Crystal; Space group; Case; Functional; Remark; Result
monoclinic Al4Li9; C2/m, monoclinic; -; DFT-r2SCAN; -; "elastic constant (C44) 48.1 GPa; elastic constant (C55) 33.7 GPa; elastic constant (C66) 11.3 GPa; elastic constant (C15) 3.4 GPa; elastic constant (C25) 5.4 GPa; elastic constant (C35) -9.8 GPa"
tetragonal SnAgK2Br6; I4/m, tetragonal; -; r²SCAN+rVV10; -; "unscreened plasma energy of free electrons 2.03 eV; least unscreened plasma energy over polarisations 1.93 eV; lowest plasmon 0.98 eV; interband onset 1.56 eV; width of clear window above plasmon 0.58 eV; sunlight absorbed by an opaque piece 82 %"
triclinic CuP10; P-1, triclinic; positive charge carriers (holes); r²SCAN+SOC; The undoped crystal's own electrons and holes change the coefficient by 10 μV/K or more up to 10¹⁸ per cm³ at 900 K, and the second set's often at heavier doping and lower temperature too. Those values hang on the gap, and on giving electrons and holes the same relaxation time. r2SCAN usually makes a gap too narrow. HSE06 gives these bands a gap of 1.67 eV; "Seebeck coefficient at 600 K (doping 1e+18 per cm³) 665 μV/K; Seebeck coefficient at 600 K (doping 1e+19 per cm³) 467 μV/K; Seebeck coefficient at 600 K (doping 1e+20 per cm³) 267 μV/K; Seebeck coefficient at 600 K (doping 1e+21 per cm³) 61 μV/K"
rhombohedral Al3B2As5; R3m, rhombohedral; -; DFT-r2SCAN; -; theoretical band gap 0.75 eV
NaMn5Al4Si5O20(AsO4); I-4c2; -; r²SCAN+U; the magnetic order is undecided; net moment 0.12 μB per atom
Si in place of Ge at the interface of Y3Ge5(0001) on Ge(111); -; 1.2×10¹⁴ per cm²; DFT-r2SCAN; "the Fermi level reaches a band edge; an idealized interface; this method failed its lab check"; shift of the electron barrier (doped less clean) 0.00 eV
ScZrS3; P-6c2; -; DFT-r2SCAN; -; "width of hyperbolic range 0.73 eV; mean interband ε2 from 800 to 2500 nm 2.9"
monoclinic ZrCa3Si2O9; P2_1/c, monoclinic; -; DFT-r2SCAN; -; highest polar longitudinal frequency 1090 cm-1